Computed values

Zn(IO3)(OH) (space group Cc) was studied in r2SCAN+rVV10, where its electron m* at 16° relative to [101̄] equals 0.95 m0, its effective electron mass at 23° to the a* axis equals 2.1 m0 and its electron mass parallel to the b-axis equals 3.9 m0. SrLaCuTe3 (space group Pnma) was studied in r2SCAN+rVV10, where its electron mass parallel to the b-axis equals 0.35 m0, its electron effective mass along c equals 0.94 m0 and its m_e* along a equals 0.95 m0. Sr₃SbAs (space group Pmmn, #59) was studied in r2SCAN+rVV10, where its m_e* along a equals 0.36 m0, its electron effective mass along c equals 0.68 m0 and its electron mass parallel to the b-axis equals 0.81 m0. Within r2SCAN+U, V₂OF₅ (space group P1, #1) is found to have a [11̄0]-direction electron mass of 18 m0. Within r2SCAN+rVV10, C₁₃H₁₆O₃ (space group P2₁, #4) is found to have a m_e* along a of 2.7 m0 and an electron mass parallel to the b-axis of 3.5 m0. Within r2SCAN meta-GGA, TaGaBaO₅ (space group C2/c, #15) is found to have a m_e* at 6° from the ab-plane normal of 0.64 m0, an electron mass parallel to the b-axis of 0.81 m0 and an electron effective mass at 6° from the a axis of 1.2 m0. Within r2SCAN+rVV10, Cu₃Cs₃As₂ (space group R3̄m, #166) is found to have an ab-plane effective electron mass of 0.64 m0 and an electron effective mass along c of 0.63 m0. InLi₂SbBr₆ (space group R3̄, #148) was studied in r2SCAN+rVV10, where its ab-plane effective electron mass equals 0.80 m0 and its electron effective mass along c equals 0.64 m0. Within r2SCAN+rVV10, C4H16N2O10 (space group P-1) is found to have an electron m* at 9° relative to [011̄] of 1.9 m0, an electron m* at 15° relative to [11̄1̄] of 4.2 m0 and an electron effective mass at 19° from the a axis of 7.8 m0. Ca2NbN3 (space group C2/c) was studied in r2SCAN meta-GGA, where its electron effective mass at 3° from the c axis equals 0.20 m0, its effective electron mass at 3° to the a* axis equals 1.4 m0 and its electron mass parallel to the b-axis equals 2.3 m0. Mg₃Cs₂GeAs₄ (space group C222, #21) was studied in r2SCAN+rVV10, where its m_e* along a equals 0.31 m0, its electron effective mass along c equals 0.34 m0 and its electron mass parallel to the b-axis equals 3.0 m0. Ca₂TiO₉P₂ (space group Cc, #9) was studied in r2SCAN meta-GGA, where its [101]-direction electron mass equals 2.1 m0 and its electron m* at 5° relative to [101̄] equals 5.0 m0. Within r2SCAN+rVV10, BiTlLiRb (space group R3m, #160) is found to have an ab-plane effective electron mass of 0.25 m0 and an electron effective mass along c of 0.35 m0. ZnGa2TeSe3 (space group P1) was studied in r2SCAN+rVV10, where its electron m* at 9° relative to [111̄] equals 0.15 m0, its electron m* at 4° relative to [11̄0] equals 0.18 m0 and its m_e* at 17° from the ab-plane normal equals 0.23 m0. Within r2SCAN+U, NiMg₁₄CaO₁₆ (space group Pmmm, #47) is found to have a m_e* along a of 24 m0 and an electron effective mass along c of 38 m0. Cm2(CN2)3 (space group C2/m) was studied in r2SCAN meta-GGA, where its m_e* at 2° from the ab-plane normal equals 0.46 m0, its electron mass parallel to the b-axis equals 2.5 m0 and its electron effective mass at 2° from the a axis equals 4.5 m0.